First-principles data

formula; symmetry; method; remark; net magnetic moment per formula unit [μB]
FePt4Ni4; #139; hybrid DFT (HSE06); -; 8.73
HfFeGe; #189; DFT-PBE; other calculations of this phase find no net moment; 0.83